Computed values

DFT (r2SCAN) gives GeTe4Ti (P21212) an average distance from Ti to its 6 nearest neighbors of 2.759 angstrom.
DFT (r2SCAN) predicts that Au4PdSn (C2/m) has a lowest ω_opt(Γ) (< 0 if imaginary) of 41.81 cm^-1.
DFT (r2SCAN) gives BCsO11P2Zn4 (P21/m) a B0 of 49 GPa.
r²SCAN+rVV10 predicts that Ni6TiV (Cmmm) has a density of states N(E) averaged over approximately EF ± 0.2 eV of 0.658 states/eV per atom.
DFT (r2SCAN) predicts that Nb4VSn2 (R-3m) has a theoretical band gap in the presence of spin-orbit coupling of 0.00 eV.
DFT (LDA) predicts that VRu2Si (P4/mmm) has a Debye temperature ΘD from the average sound velocity of 543.9 K.
DFT (r2SCAN) gives Cd3Rh4Ti (P4/mmm) a mass density of 10.49 g/cm3, an average nearest-neighbour interatomic distance of 2.713 angstrom, a cell length a of 4.424 angstrom, a c-axis lattice parameter of 6.444 angstrom and a mean distance d_avg of the 8 nearest atoms from the Cd site of 2.754 angstrom.
r²SCAN+rVV10 gives PdSrTe (P-6m2) a theoretical band gap in the presence of spin-orbit coupling of 0.00 eV.
hybrid DFT (HSE06) gives a missing Y atom adjacent to Ca on the Y site in bixbyite yttrium(III) oxide (remark: the host may rearrange around Ca_Y–v_Y(+1); the host may rearrange around Ca_Y–v_Y(0)) a (+/0) donor level above the valence band of 0.83 eV and a (+/0) donor level below the conduction band of 4.83 eV.
r²SCAN+rVV10 shifted to the HSE06 gap gives BFO4Pb3 (Pbcm) a n∞ of 2.14, a high-frequency relative permittivity of 4.57, a real refractive index (589 nm) of 2.22, a long-wavelength birefringence of 0.071, a birefringence Δn at 589 nm of 0.077 and an Abbe's number of 19.
DFT (r2SCAN) predicts that CoNi2Sr (R-3m) has a number of electrons in occupied 3d states per Co atom of 7.7, a mean energy of the filled cobalt 3d states measured from the Fermi level of -2.73 eV, a number of electrons in occupied 3d states per Ni atom of 8.9 and a mean energy of the filled nickel 3d states measured from the Fermi level of -1.96 eV.
OFR2 gives a neutral V vacancy (site 1 of 2) in ZrV3C4 (R-3m) (32-atom cell, from the pure elements) (remark: doubtful: it includes the strain energy of another functional's geometry) an E_f of 5.7 eV.
r²SCAN+U gives CrSnIrO6 (P42nm) a principal component of the electric field gradient at the chromium site of 2.02 ×10²¹ V/m², a Cr NQCC (absolute value) of 7.32 MHz, a highest zero-field quadrupole resonance frequency of the Cr nuclei of 3.70 MHz, a principal component of the electric field gradient at the tin site of 8.46 ×10²¹ V/m² and a quadrupole asymmetry parameter for tin of 0.28.
r²SCAN+U predicts that FeO8S2 (R3) has an E_hull of 104 meV/atom and a mass density of 2.76 g/cm3.
r²SCAN+rVV10 predicts that C16H10HgN4O2 (P-1) has an electron effective mass me* at 24° to [1−10] of 0.75 mₑ, an electron mass 13° off the c-axis of 1.3 mₑ and an electron effective mass me* at 23° to [110] of 1.7 mₑ.
HISS+SOC predicts that scandium trialuminide (R-3m) has a theoretical band gap of 0.0 eV.